Simulation summary

bixbyite scandium oxide (space group Ia3̄), Naᵢ migration, 1+ charge state; HSE06 hybrid DFT; 3D migration barrier: 1.50 eV
rutile titanium dioxide (space group P4₂/mnm), Beᵢ migration, 2+ charge state; HSE06 hybrid DFT; migration barrier along [0 0 1]: 0.53 eV
GaN (space group P63mc), As migration by the interstitial mechanism, wurtzite, charge -1; r2SCAN meta-GGA (remark: In r2SCAN a form with the displaced host atom further from the guest, or the host further rearranged, lies up to 0.3 eV below the lowest compact form); migration barrier in the (0 0 1) plane: 1.74 eV; upper limit of the migration energy for three-dimensional diffusion: 2.03 eV
ordered crystalline IGZO (space group P2/m), Pᵢ migration, 5+ charge state; r2SCAN meta-GGA (remark: In r2SCAN a form with the displaced host atom further from the guest, or the host further rearranged, lies up to 0.3 eV below the lowest compact form); migration barrier along [0 1 0]: 2.42 eV; diffusion barrier in the (0 0 1) plane (upper limit): 2.59 eV; upper limit of the migration energy for three-dimensional diffusion: 4.98 eV
zinc-blende aluminum arsenide, Beᵢ migration, 2+ charge state; CCSD(T) embedded in RPA+; 3D migration barrier: 1.04 eV
fluorite-type calcium fluoride, Hᵢ migration, 1+ charge state; r2SCAN meta-GGA (remark: this method missed its lab check); 3D migration barrier: 0.50 eV
Al2O3 (space group R-3c), Ca migration by the vacancy mechanism, corundum, on Al's site, paired with a vacancy of Al, charge -4; r2SCAN meta-GGA (remark: 2 of the search's elastic bands or relaxations gave no result, which could hide a lower path; The guest and the vacancy have formal charges of one sign, so they may repel, and be kept together only by the definition); migration barrier in the (0 0 1) plane: 2.55 eV; highest transition-state energy among solute hops: 2.55 eV; upper limit of the migration energy for three-dimensional diffusion: 2.71 eV
SiGe, Ni migration by the interstitial mechanism, ordered zinc-blende, charge 0; r2SCAN meta-GGA; 3D migration barrier: 0.39 eV
Si3N4, Mn migration by the interstitial mechanism, β-phase, charge +2, unpaired electrons: 5; RPA+ on r2SCAN's orbitals (remark: In this method r2SCAN's two structures are level within 0.03 eV, so they probably aren't its own minimum and saddle, and its own barrier may be higher; this method missed its lab check); migration barrier along [0 0 1]: 0.00 eV
monoclinic zirconia, Ruᵢ migration, 4+ charge state, unpaired electrons: 2; RPA+ on r2SCAN's orbitals (remark: this method missed its lab check); migration barrier along [1 0 1]: 3.05 eV
ordered Zr₀.₇₅Ti₀.₂₅N (space group Pm3̄m), migration of the N vacancy, path: the easiest; r2SCAN on a learned potential's paths; activation barrier for hopping: 2.46 eV
zinc-blende ZnS, Alᵢ migration, 3+ charge state; r2SCAN meta-GGA (remark: In r2SCAN a form with the displaced host atom further from the guest, or the host further rearranged, lies up to 0.3 eV below the lowest compact form; this method missed its lab check); 3D migration barrier: 1.69 eV